Simulation summary

Sr₂SiSe₄ in P2₁/m, no. 11
functional: r2SCAN+rVV10
calculated least direct gap slope with log volume: -0.29 eV
hydrostatic bulk modulus: 36.7 GPa

ordered Ba₀.₇₅Sr₀.₂₅B₆ in P4/mmm, no. 123
functional: r²SCAN
mean Bader charge (Ba): 1.43 e
mean Bader charge (Sr): 1.55 e
mean Bader charge (B): -0.24 e